First-principles data

Ta3Ru2 (space group No. 166); MACE-MPA-0 (machine-learned potential); volume of the conventional unit cell (hexagonal axes) 251.3 Å³; number of formula units Z 3; volume per atom 16.76 Å³
WNbC (space group No. 160); DFT (PBEsol); cell volume V (hexagonal axes) 117.1 Å³; number of formula units Z 3
CdHgZnTe3 (space group Imm2); DFT (LDA); conventional cell volume (Z = 2) 374.2 Å³; volume per atom 31.18 Å³
Pd3Fe (space group No. 59); DFT (PBE); unit cell volume 117.4 Å³; number of atoms in the cell 8; volume per atom 14.68 Å³
calcite-type aluminum orthoborate; PBE0; conventional cell volume (hexagonal axes, Z = 6) 236.7 Å³
La2RhAu (space group Amm2); PET-MAD-S 1.6 (machine-learned potential); unit cell volume (Z = 2) 203.0 Å³
K2NiCl6 (space group No. 164); r2SCAN+rVV10; unit cell volume (9 atoms) 217.3 Å³
Pu2HBr3 (space group No. 12); r2SCAN+U; volume of the conventional unit cell 677.3 Å³; number of atoms in the cell 24
ZrWGe2 (space group No. 71); DFT (PBE); volume of the unit cell (8 atoms) 140.9 Å³
MgNi2Al (space group No. 123); DFT (r2SCAN); volume of the conventional unit cell 50.94 Å³; number of formula units Z 1; volume per atom 12.73 Å³
VTaO2Se2 (space group No. 65); DFT (PBEsol); cell volume (12 atoms) 184.3 Å³; volume per atom 15.36 Å³
scandium tantalate (ScTaO4) (space group No. 15); DFT (r2SCAN); unit cell volume 264.0 Å³; number of formula units Z 4
potassium azide (KN3) (space group No. 166); hybrid DFT (HSE06); cell volume (hexagonal axes, 12 atoms) 250.6 Å³
HfIr2Si2 (space group I4/mmm); hybrid DFT (HSE06); conventional cell volume (Z = 2) 152.3 Å³; volume per atom 15.23 Å³
vacancy-ordered double perovskite Rb2SnCl6 (space group Fm-3m); OFR2; cell volume 994.8 Å³; number of atoms in the cell 36
SnSSe (space group No. 156); DFT (LDA); unit cell volume 139.0 Å³; number of formula units Z 2
CsSrSb (space group No. 129); PET-OMAD-S (machine-learned potential); unit cell volume 276.7 Å³; number of atoms in the cell 6
CsAgO2 (space group No. 15); hybrid DFT (HSE06); conventional cell volume 399.0 Å³; number of formula units Z 4
A15 Mo3Sn (space group Pm-3n); DFT (PBEsol); unit-cell volume 129.6 Å³; number of formula units Z 2
Fe5Co2PtNi2 (space group No. 123); EAM (force field) (remark: doubtful: it relaxed to a cell whose proportions differ from the given one's by over 8%); unit cell volume 115.5 Å³; number of atoms in the cell 10
LiCaP (space group No. 189); DFT (PBEsol); volume of the unit cell 169.5 Å³; number of formula units Z 3
wurtzite cadmium selenide; DFT (LDA); unit cell volume 109.4 Å³; number of formula units Z 2; volume per atom 27.34 Å³
TiCu (space group P-6m2); PET-OMat-S (machine-learned potential); cell volume V 28.73 Å³; number of atoms in the cell 2
Ir5Co4 (space group No. 139); DFT (r2SCAN) (remark: not the ground state); unit cell volume 232.8 Å³; number of atoms in the cell 18; volume per atom 12.93 Å³